Calculated properties

Calculations on O12 Pa1 S3 (P63/m) with DFT-r2SCAN yield an E above hull of 0.0 meV per atom, a cohesive energy (E_coh) of 4.86 eV atom⁻¹, a total DOS at the Fermi energy of 0.48 per eV per atom, a band value of the electronic specific heat coefficient of 18.1 mJ/(mol K²), a density ρ of 4.02 g/cc and a formation enthalpy with spin-orbit coupling of -1.780 eV atom⁻¹.
Calculations on Ag3 Ti1 (P63/mmc) ((0001)-plane biaxial strain: +1%) with PBEsol+DMFT yield a Sommerfeld parameter γ of 20.252 mJ/(mol K²).
Calculations on Co1 Hf1 Si1 (Pnma) with DFT-r2SCAN yield an E above hull of 0.0 meV per atom, a cohesive energy (E_coh) of 6.06 eV atom⁻¹, a total DOS at the Fermi energy of 0.40 per eV per atom, a band value of the electronic specific heat coefficient of 2.82 mJ/(mol K²), a density ρ of 10.25 g/cc and a formation enthalpy with spin-orbit coupling of -0.806 eV atom⁻¹.
Calculations on Hf1 Mo1 Se6 Sn1 (P3m1) with PBEsol+DMFT yield a Sommerfeld parameter γ of 5.454 mJ/(mol K²).
Calculations on MgFe3Ru3P4 (P-6m2) with DFT-r2SCAN yield an E above hull of 17 meV per atom, a cohesive energy (E_coh) of 4.90 eV atom⁻¹, a total DOS at the Fermi energy of 0.40 per eV per atom, a band value of the electronic specific heat coefficient of 10.4 mJ/(mol K²) and a density ρ of 7.17 g/cc.
Calculations on Al3 C3 Nb2 Y4 (C2/c) with DFT-r2SCAN yield an E above hull of 77 meV per atom, a cohesive energy (E_coh) of 5.77 eV atom⁻¹, a total DOS at the Fermi energy of 0.36 per eV per atom, a band value of the electronic specific heat coefficient of 10.1 mJ/(mol K²) and a density ρ of 4.87 g/cc.
With PBEsol+DMFT, we obtain for Co4 Nb2 Si3 (P-3m1) (with the lattice vectors of Nb2Co4Al3) a Sommerfeld parameter γ of 61.083 mJ/(mol K²).
Calculations on Ga4 Pd2 Sr1 (Pnma) with DFT-r2SCAN yield an E above hull of 32 meV per atom, a cohesive energy (E_coh) of 3.68 eV atom⁻¹, a total DOS at the Fermi energy of 0.30 per eV per atom, a band value of the electronic specific heat coefficient of 4.97 mJ/(mol K²) and a density ρ of 7.20 g/cc.